compound  symmetry  functional  mean distance from Se to its 2 nearest neighbours [Å]
monoclinic ordered KAuSe<sub>0.75</sub>S<sub>0.25</sub>  Pm  r2SCAN  2.443